compound & symmetry & system & method & defect's deepest level, from the nearer band edge [eV] & defect's donor level, below the conduction-band bottom [eV] & defect's acceptor level, above the valence-band top [eV] & formation energy of interstitial H⁺ at the valence-band top [eV] \\
\hline
Ag2 Ge1 S1 Te2 & Cmc2$_1$, no. 36 & H interstitial defect & r2SCAN+rVV10, against HSE06's band edges & 0.21 & 0.47 & 0.21 & 1.10 \\